DFT results

SrMgCr(PO4)2 (P-1) was studied in r²SCAN+U, where its Néel temperature T_N equals 9.8 K, its MFA critical temperature T_c equals 265 K, its Weiss constant θ equals -261 K, its total magnon bandwidth W_mag equals 14 meV and its maximum spin wave speed c_max equals 4.9 km s⁻¹.